First-principles data

At the r2SCAN meta-GGA level, LiH2PO3 (space group Pna21) shows an electron band mass of 3.70 m_e.
According to r2SCAN meta-GGA, Br4Li2Zn (space group P-42m, No. 111) has an electron band mass of 0.37 m_e.
At the r2SCAN meta-GGA level, Ag3FrS2 (space group P-3m1, No. 164) shows an electron band mass of 0.50 m_e.
At the rSCAN level, B5P2AsBiSb (space group P1) shows an electron band mass of 0.28 m_e.
According to r2SCAN meta-GGA, Al4As3GaP2 (space group R3m, No. 160) (+5.4% shear strain between [11-20] and [0001]) has an electron band mass of 0.35 m_e.
At the r²SCAN+rVV10 level, Li3Rb3Sb2 (space group R-3m, No. 166) shows an electron band mass of 0.21 m_e.
At the r2SCAN meta-GGA level, O7Pr3Re (space group Cmcm, No. 63) shows an electron band mass of 4.20 m_e.
According to r²SCAN+rVV10, C2H5ClZn (space group Pbca, No. 61) has an electron band mass of 0.98 m_e.
According to r²SCAN+rVV10, C11H14Cl3NO3 (space group P21, No. 4) has an electron band mass of 7.80 m_e.
At the r²SCAN+U level, F5Mn3O (space group C2/m, No. 12) shows an electron band mass of 5.70 m_e.
At the r2SCAN meta-GGA level, CoLiSe3Ti (space group P21/m, No. 11) shows an electron band mass of 1.30 m_e.
According to DFT (PBEsol), Mg8SeTe7 (space group Pmm2, No. 25) (+1.5% uniaxial strain along [010]) has an electron band mass of 0.18 m_e.
According to DFT (PBEsol), Sc2CrF8 (space group C2/m) (remark: doubtful) has an electron band mass of 2.24 m_e.
According to DFT-LDA, C12H8AgN5O3 (space group C2, No. 5) has an electron band mass of 2.51 m_e.
At the r²SCAN+rVV10 level, BrCdCl2Cs (space group P4/mmm, No. 123) shows an electron band mass of 0.25 m_e.
According to DFT (PBEsol), HI2La (space group R3m, No. 160) (remark: doubtful) has an electron band mass of 0.99 m_e.
At the DFT (PBEsol) level, BaHfO8Sb2 (space group C2/m, No. 12) (+1.5% biaxial strain in the (001) plane, other dimensions held) shows an electron band mass of 0.45 m_e.
At the r2SCAN meta-GGA level, MgBeZn2S4 (space group I-42m) shows an electron band mass of 0.27 m_e.
According to r2SCAN meta-GGA, fresnoite (Ba2O8Si2Ti) has an electron band mass of 4.40 m_e.
At the HSE06 hybrid DFT level, Mg2PbS3 (space group P3m1, No. 156) shows an electron band mass of 0.69 m_e.
At the r²SCAN+D3(BJ) level, ClGeH3 (space group Cmc21, No. 36) (at 1 GPa) shows an electron band mass of 0.52 m_e.
According to r²SCAN+rVV10, C20H20N4 (space group P-1, No. 2) has an electron band mass of 9.20 m_e.
At the DFT (PBEsol) level, LaN4Na2Re (space group I-4, No. 82) shows an electron band mass of 0.83 m_e.
According to DFT (PBEsol), Pb2HfZrF12 (space group C222) (remark: doubtful) has an electron band mass of 2.15 m_e.
At the r²SCAN+rVV10 level, As2Br2Hg3 (space group P-1, No. 2) shows an electron band mass of 0.36 m_e.
According to HSE06 hybrid DFT, CaIrO4 (space group Pc, No. 7) has an electron band mass of 1.80 m_e.
At the HSE06 hybrid DFT level, Na9AsTe3 (space group Pm-3m) shows an electron band mass of 0.21 m_e.
According to r2SCAN meta-GGA, SrCa2(PO4)2 (space group R-3m) has an electron band mass of 1.60 m_e.
At the WC level, AsBaO6Sb (space group P312, No. 149) shows an electron band mass of 0.43 m_e.
According to r2SCAN meta-GGA, O5SnSr2Zn (space group Cmc21, No. 36) has an electron band mass of 0.34 m_e.
According to r²SCAN+U, F7HgNa2Ni (space group Imma, No. 74) has an electron band mass of 5.50 m_e.
At the r²SCAN+rVV10 level, BiBr6InMg (space group P-31c, No. 163) shows an electron band mass of 0.87 m_e.